{"compound": "C2H12Cl2N8O10Sr", "space_group": "P-1", "method": "r2SCAN+rVV10", "CB effective mass me* at 17° from the a* direction [m_0]": 0.68, "electron effective mass at 19° from [011] [m_0]": 0.81, "electron effective mass at 12° from [01−1] [m_0]": 0.86}